With r2SCAN+rVV10, we obtain for vacancy-ordered double perovskite cesium hexachlorotechnetate(IV) (Cs2TcCl6) in Fm-3m a vibrational entropy (50 K) of 62.1 J/(mol K), a vibrational entropy (100 K) of 146.7 J/(mol K), a vibrational entropy (200 K) of 270.0 J/(mol K), a vibrational entropy (298 K) of 351.9 J/(mol K), a vibrational entropy (600 K) of 504.0 J/(mol K) and a vibrational entropy (1000 K) of 617.4 J/(mol K).
Calculations on Ni2Pd4Cu3 in C2/m with r²SCAN yield an energy above hull of 79 meV/atom, a cohesive energy of 4.16 eV/atom, a states at Fermi level of 0.60 per eV per atom, an unenhanced Sommerfeld coefficient of 12.69 mJ/(mol K²) and a density of 10.39 g/cm³.
With r2SCAN+rVV10, we obtain for zirconium silicon telluride (ZrSiTe) in P4/nmm an isochoric heat capacity (50 K) of 17.1 J/(mol K), an isochoric heat capacity (100 K) of 42.3 J/(mol K), an isochoric heat capacity (200 K) of 63.0 J/(mol K), an isochoric heat capacity (298 K) of 69.0 J/(mol K), an isochoric heat capacity (600 K) of 73.2 J/(mol K) and an isochoric heat capacity (1000 K) of 74.4 J/(mol K).
With r²SCAN, we obtain for Al₉Ir₃Ba₂ in C2/c an energy above hull of 76 meV/atom, a cohesive energy of 4.74 eV/atom, a states at Fermi level of 0.34 per eV per atom, an unenhanced Sommerfeld coefficient of 11.3 mJ/(mol K²), a density of 6.95 g/cm³ and a formation energy with spin-orbit coupling of -0.606 eV/atom.
With r2SCAN+U, we obtain for VGaZnO₄ in C2/m a vibrational entropy (50 K) of 4.9 J/(mol K), a vibrational entropy (100 K) of 24.5 J/(mol K), a vibrational entropy (200 K) of 74.9 J/(mol K), a vibrational entropy (298 K) of 121.8 J/(mol K), a vibrational entropy (600 K) of 226.1 J/(mol K) and a vibrational entropy (1000 K) of 311.5 J/(mol K).
With r²SCAN, we obtain for amorphous Fe73Si14Zr13 (remark: a learned potential made the glass) a vibrational entropy at 300 K of 3.51 k_B per atom and a zero-point energy of 38.1 meV/atom.
Calculations on L12 Pt₃Co ((110) plane strained biaxially by -1%) with PBEsol+DMFT yield an electronic heat capacity coefficient γ of 69.24 mJ/(mol K²).
Calculations on a-Se₀.₈₄Ge₀.₁₆ with r2SCAN+rVV10 (remark: a learned potential made the glass) yield a vibrational entropy at 300 K of 5.11 k_B per atom and a zero-point energy of 26.5 meV/atom.